Calculated properties

Ru(101̄1) on CdF₂(110)
functional: r²SCAN+rVV10
remark: this method failed a lab check: work of separation
ideal work of separation: 1.47 J m⁻²

W0.641Hf0.359S2 (space group R3m), random alloy
functional: r²SCAN+rVV10
remark: The semilocal gap was 0.06 eV narrower at other k-points than at the end members' valleys, so the gap is too wide by about that
cell volume per atom: 19.3 Å³/atom

BaAg₂GeSeS₃ (space group P1, No. 1)
functional: r²SCAN and r²SCAN+rVV10
remark: signs depend on the cell's orientation
linear electrooptic coefficient r43 (ionic term): -2.68 pm/V
linear electrooptic coefficient r53 (ionic term): -2.51 pm/V
linear electrooptic coefficient r11 (ionic term): 1.36 pm/V
linear electrooptic coefficient r22 (ionic term): 1.21 pm/V
linear electrooptic coefficient r62 (ionic term): -1.24 pm/V
linear electrooptic coefficient r21 (ionic term): -1.12 pm/V

WNi₆Ag (space group P4/mmm, No. 123)
functional: r²SCAN
N(E_F) including spin-orbit coupling: 0.46 per eV per atom

Ge4Si (space group Cm), Sn substituting for Si (site 2 of 2), 1 in 6
functional: GGA-PBEsol
substitution energy E_sub: 0.21 eV

C18H10O4 (space group P-1)
functional: GGA-PBEsol
remark: doubtful
directionally averaged hole effective mass (harmonic mean): 0.947 mₑ

Zr(C₂O₄)(OH)₂ (space group C2/c, No. 15)
functional: r²SCAN
conduction-band Fröhlich electron–phonon coupling constant: 4.62
conduction-band polaron binding energy: 324 meV
conduction-band polaron mass: 10 mₑ
Frohlich coupling strength for holes: 4.87
polaron binding energy E_p (holes): 339 meV
effective LO phonon energy ħω_LO: 65 meV

Cd₄ZnTe₅ (space group R3m, No. 160), Te on the Cd site (Te_Cd), 3a position with (x, y, z) = (0, 0, 0.2)
functional: r²SCAN+rVV10 with HSE06 band edges
(-1/-2) double acceptor level above the valence band: 1.21 eV
(-1/-2) double acceptor level below the conduction band: 0.36 eV

Ni5Cu2Al (space group I4/mmm)
functional: r²SCAN
bulk modulus B_0: 195 GPa

Ca₂Hf₇O₁₆ (space group R3̄, No. 148)
functional: HSE
remark: without LO-TO splitting
highest phonon wavenumber at q = 0 (without LO–TO splitting): 805 cm⁻¹

Ca₄P₆N₁₂S (space group I4̄3m, No. 217)
functional: r²SCAN
maximum squared thickness-shear coupling factor: 14.9 %
maximum e_31,f: 1.19 C/m²
largest energy harvesting figure of merit e_31,f²/ε: 13.7 GPa

CuGaSiTe₄ (space group I4̄, No. 82)
functional: r²SCAN+rVV10
net magnetization: 0.00 Bohr magnetons per atom